Simulation summary

Crystal, Symmetry, Theory, Result
WPt₃Se₈, C2/m, r²SCAN+rVV10, conventional cell volume (24 atoms) 519.4 Å³; volume per atom 21.64 Å³
RhNi₃Al₄, Im3̄m, rMS-RPBEl, cell volume V 198.3 Å³; number of atoms in the cell 16